First-principles data

formula, symmetry, system, theory, strain normal to the (110) plane [%]
tetragonal MnPdLaGe2, I-4m2, biaxially strained by +1% in the (110) plane, DFT-r2SCAN, -0.840